{"compound": "MgZn2N2", "space_group": "P-3m1, #164", "method": "hybrid DFT (HSE06)", "E_form [eV/atom]": -0.2}